Simulation summary

| Crystal | Symmetry | Functional | Net moment [μB per atom] |
|---|---|---|---|
| hexagonal Ti2SbS | P63/mmc | DFT (r2SCAN) | 0.0 |